PET-OMAD-S (machine-learned potential) predicts that tetragonal AuSn$_2$ (I4/mcm) has a unit cell volume (12 atoms) of 276.3 Å³. hybrid DFT (HSE06) gives hexagonal YZnSn (P6$_3$/mmc) a unit cell volume (Z = 2) of 134.8 Å³ and a volume per atom of 22.47 Å³. PET-OMat-S (machine-learned potential) predicts that SiGe5N8 (Pm) has a unit cell volume of 172.7 Å³, a number of formula units Z of 1 and a volume per atom of 12.34 Å³. DFT (r2SCAN) predicts that orthorhombic AuTl (Pnma) has a unit cell volume of 192.1 Å³, a number of atoms in the cell of 8 and a volume per atom of 24.02 Å³. SevenNet-0 (machine-learned potential) gives cubic In$_6$Al$_2$O (Fm$\bar{3}$m) a unit cell volume of 833.4 Å³, a number of formula units Z of 4 and a volume per atom of 23.15 Å³. hybrid DFT (HSE06) predicts that tetragonal HfCoNiSi$_2$ (I$\bar{4}$m2) has a unit cell volume (10 atoms) of 135.1 Å³. r2SCAN+D3(BJ) gives SnSi3As4S4 (P1) a unit cell volume (12 atoms) of 291.1 Å³ and a volume per atom of 24.26 Å³. DFT (r2SCAN) predicts that B2 ScAg has a unit cell volume (2 atoms) of 39.94 Å³. DFT (PBEsol) predicts that rhombohedral Sb (R$\bar{3}$m) has a unit cell volume (hexagonal axes, 6 atoms) of 179.2 Å³ and a volume per atom of 29.87 Å³. PET-MAD-S 1.6 (machine-learned potential) predicts that tetragonal Rb$_2$CdI$_2$Cl$_2$ (I4/mmm) has a unit cell volume of 507.8 Å³ and a number of atoms in the cell of 14. DFT (PBEsol) gives NaAg3ZrS4 (P-43m) a unit cell volume (9 atoms) of 218.6 Å³. PET-OMat-S (machine-learned potential) gives NaHg2 (P6/mmm) a unit cell volume (3 atoms) of 78.49 Å³.